{"formula": "calcium-ferrite-type Co2CaO4", "xc": "PBE+U", "total magnetic moment per formula unit [Bohr magnetons]": 0.00}
{"formula": "monoclinic UCl3F", "sg": "C2/m", "xc": "r2SCAN+rVV10", "total magnetic moment per formula unit [Bohr magnetons]": 2.0}
{"formula": "orthorhombic TlAsTeO6", "sg": "Imma", "xc": "r2SCAN meta-GGA", "total magnetic moment per formula unit [Bohr magnetons]": 0.00}
{"formula": "Nd2NiMnO6", "sg": "P21/c", "xc": "r2SCAN+U", "remark": "4f moments left out", "total magnetic moment per formula unit [Bohr magnetons]": 5.0}
{"formula": "monoclinic VB2O4", "sg": "C2/c", "xc": "r2SCAN+U", "total magnetic moment per formula unit [Bohr magnetons]": 0.00}
{"formula": "monoclinic GaCo2Y2", "sg": "C2/c", "xc": "r2SCAN meta-GGA", "remark": "other calculations of this phase find no net moment", "total magnetic moment per formula unit [Bohr magnetons]": 0.90}
{"formula": "orthorhombic Ni2CoFe3P3", "sg": "Amm2", "xc": "DFT (PBE)", "remark": "another spin order may be lower", "total magnetic moment per formula unit [Bohr magnetons]": 4.71}
{"formula": "SrCuGe3", "sg": "I4mm", "xc": "r2SCAN meta-GGA", "total magnetic moment per formula unit [Bohr magnetons]": 0.00}
{"formula": "tetragonal NbBa2CsO5", "sg": "I4/mcm", "xc": "r2SCAN meta-GGA", "total magnetic moment per formula unit [Bohr magnetons]": 0.00}
{"formula": "rhombohedral MgBaSe2", "sg": "R-3m", "xc": "r2SCAN meta-GGA", "total magnetic moment per formula unit [Bohr magnetons]": 0.00}
{"formula": "hexagonal FeY8", "sg": "P-62m", "xc": "HSE06 hybrid DFT", "remark": "another spin order may be lower", "total magnetic moment per formula unit [Bohr magnetons]": 2.02}
{"formula": "orthorhombic NaWO2F5", "sg": "Fmm2", "xc": "r2SCAN+U+rVV10", "total magnetic moment per formula unit [Bohr magnetons]": 0.00}